{"formula": "C10H10Cl2N2Pd", "sg": "C2/c, monoclinic", "xc": "r²SCAN+rVV10", "E_hull [meV/atom]": 236, "cohesive energy [eV/atom]": 4.81, "ρ_calc [g cm⁻³]": 2.02}
{"formula": "cubic perovskite CsGeBr3", "xc": "r²SCAN+rVV10", "E_hull [meV/atom]": 8, "cohesive energy [eV/atom]": 3.09, "ρ_calc [g cm⁻³]": 4.46}
{"formula": "RbRuTeO6", "sg": "P312, trigonal", "xc": "r2SCAN meta-GGA", "E_hull [meV/atom]": 7, "cohesive energy [eV/atom]": 4.21, "ρ_calc [g cm⁻³]": 4.57, "formation energy with SOC [eV/atom]": -1.276}
{"formula": "PtGeTe", "sg": "P213, cubic", "xc": "r2SCAN meta-GGA", "E_hull [meV/atom]": 29, "cohesive energy [eV/atom]": 4.42, "ρ_calc [g cm⁻³]": 10.52, "formation energy with SOC [eV/atom]": -0.459}
{"formula": "Ag2MoI4O14", "sg": "C2/c, monoclinic", "xc": "r2SCAN meta-GGA", "E_hull [meV/atom]": 0.0, "cohesive energy [eV/atom]": 3.30, "ρ_calc [g cm⁻³]": 5.59, "formation energy with SOC [eV/atom]": -0.613}
{"formula": "Fe2Sn(PO4)3", "sg": "R-3c, rhombohedral", "xc": "r²SCAN+U", "E_hull [meV/atom]": 101, "ρ_calc [g cm⁻³]": 3.75, "formation energy with SOC [eV/atom]": -2.133}
{"formula": "C16H13NO3S", "sg": "P-1, triclinic", "xc": "r²SCAN+rVV10", "E_hull [meV/atom]": 230, "cohesive energy [eV/atom]": 5.15, "ρ_calc [g cm⁻³]": 1.52}
{"formula": "Ba3Bi2O6", "sg": "I4/mmm, tetragonal", "xc": "r2SCAN meta-GGA", "E_hull [meV/atom]": 42, "cohesive energy [eV/atom]": 4.70, "ρ_calc [g cm⁻³]": 7.23, "formation energy with SOC [eV/atom]": -2.106}
{"formula": "Mg5SnBr12", "sg": "C2/m", "xc": "r²SCAN+rVV10", "E_hull [meV/atom]": 22, "cohesive energy [eV/atom]": 3.23, "ρ_calc [g cm⁻³]": 3.98, "formation energy with SOC [eV/atom]": -1.536}
{"formula": "CaCu(CO3)2", "sg": "P-1, triclinic", "xc": "r2SCAN meta-GGA", "E_hull [meV/atom]": 2, "cohesive energy [eV/atom]": 5.62, "ρ_calc [g cm⁻³]": 3.43}
{"formula": "NaLiScF5", "sg": "C2/c, monoclinic", "xc": "r2SCAN meta-GGA", "E_hull [meV/atom]": 26, "cohesive energy [eV/atom]": 5.05, "ρ_calc [g cm⁻³]": 2.69}
{"formula": "Mg2GeI6", "sg": "P-31m, trigonal", "xc": "r²SCAN+rVV10", "E_hull [meV/atom]": 2, "cohesive energy [eV/atom]": 2.74, "ρ_calc [g cm⁻³]": 4.68, "formation energy with SOC [eV/atom]": -0.898}
{"formula": "La4C2S", "sg": "R-3m, rhombohedral", "xc": "r²SCAN+rVV10", "E_hull [meV/atom]": 34, "cohesive energy [eV/atom]": 5.92, "ρ_calc [g cm⁻³]": 5.64}
{"formula": "Na4Ca2SnP4", "sg": "Cc", "xc": "r²SCAN+rVV10", "E_hull [meV/atom]": 0.0, "cohesive energy [eV/atom]": 3.19, "ρ_calc [g cm⁻³]": 2.58, "formation energy with SOC [eV/atom]": -0.767}
{"formula": "Rb2NaYbBr6", "sg": "Fm-3m, cubic", "xc": "r²SCAN+rVV10", "E_hull [meV/atom]": 14, "cohesive energy [eV/atom]": 3.32, "ρ_calc [g cm⁻³]": 4.15, "formation energy with SOC [eV/atom]": -1.935}
{"formula": "Rb6CaCl8", "sg": "R-3", "xc": "r²SCAN+rVV10", "E_hull [meV/atom]": 26, "cohesive energy [eV/atom]": 3.56, "ρ_calc [g cm⁻³]": 2.86}
{"formula": "HfSeS", "sg": "P3m1", "xc": "r²SCAN+rVV10", "E_hull [meV/atom]": 2, "cohesive energy [eV/atom]": 5.83, "ρ_calc [g cm⁻³]": 6.74, "formation energy with SOC [eV/atom]": -1.671}
{"formula": "Rb5AgBi2", "sg": "R-3m, rhombohedral", "xc": "r²SCAN+rVV10", "E_hull [meV/atom]": 0.0, "cohesive energy [eV/atom]": 1.99, "ρ_calc [g cm⁻³]": 4.68, "formation energy with SOC [eV/atom]": -0.430}
{"formula": "KCd4P3", "sg": "R-3m, rhombohedral", "xc": "r2SCAN meta-GGA", "E_hull [meV/atom]": 0.0, "cohesive energy [eV/atom]": 2.22, "ρ_calc [g cm⁻³]": 4.92}
{"formula": "α-Li3V2(PO4)3", "xc": "r²SCAN+U", "E_hull [meV/atom]": 5, "ρ_calc [g cm⁻³]": 3.03}
{"formula": "C18H13Br3N2O", "sg": "P-1, triclinic", "xc": "r²SCAN+rVV10", "E_hull [meV/atom]": 307, "cohesive energy [eV/atom]": 5.04, "ρ_calc [g cm⁻³]": 2.02}
{"formula": "CuAsF6", "sg": "P-31c, trigonal", "xc": "r2SCAN meta-GGA", "E_hull [meV/atom]": 96, "cohesive energy [eV/atom]": 3.52, "ρ_calc [g cm⁻³]": 4.15}
{"formula": "C14H12O4S", "sg": "Cc", "xc": "r²SCAN+rVV10", "E_hull [meV/atom]": 261, "cohesive energy [eV/atom]": 5.05, "ρ_calc [g cm⁻³]": 1.56}
{"formula": "NiNb2Te2O10", "sg": "P-1, triclinic", "xc": "r²SCAN+U", "E_hull [meV/atom]": 10, "ρ_calc [g cm⁻³]": 5.73, "formation energy with SOC [eV/atom]": -2.037}
{"formula": "Cs2RbK(TeO3)2", "sg": "P-3m1, trigonal", "xc": "r2SCAN meta-GGA", "E_hull [meV/atom]": 0.0, "cohesive energy [eV/atom]": 3.68, "ρ_calc [g cm⁻³]": 4.35, "formation energy with SOC [eV/atom]": -1.623}
{"formula": "FeTiF6", "sg": "Immm, orthorhombic", "xc": "r²SCAN+U", "E_hull [meV/atom]": 7, "ρ_calc [g cm⁻³]": 2.98}
{"formula": "Na2Tl3AgCl6", "sg": "C2/m, monoclinic", "xc": "r²SCAN+rVV10", "E_hull [meV/atom]": 40, "cohesive energy [eV/atom]": 3.10, "ρ_calc [g cm⁻³]": 5.21, "formation energy with SOC [eV/atom]": -1.356}
{"formula": "Ba3In2As4", "sg": "Pnnm", "xc": "r²SCAN+rVV10", "E_hull [meV/atom]": 0.0, "cohesive energy [eV/atom]": 3.77, "ρ_calc [g cm⁻³]": 5.39}
{"formula": "Cs2AgGeCl5", "sg": "Cmc21, orthorhombic", "xc": "r²SCAN+rVV10", "E_hull [meV/atom]": 78, "cohesive energy [eV/atom]": 3.21, "ρ_calc [g cm⁻³]": 3.73}
{"formula": "AuScS2", "sg": "C2/m", "xc": "r2SCAN meta-GGA", "E_hull [meV/atom]": 105, "cohesive energy [eV/atom]": 4.65, "ρ_calc [g cm⁻³]": 5.68, "formation energy with SOC [eV/atom]": -1.300}
{"formula": "Mg9Ge5", "sg": "R-3, rhombohedral", "xc": "r2SCAN meta-GGA", "E_hull [meV/atom]": 68, "cohesive energy [eV/atom]": 2.76, "ρ_calc [g cm⁻³]": 3.45}
{"formula": "Ba4MnRuO8", "sg": "Cmmm", "xc": "r²SCAN+U", "E_hull [meV/atom]": 0.0, "ρ_calc [g cm⁻³]": 6.40}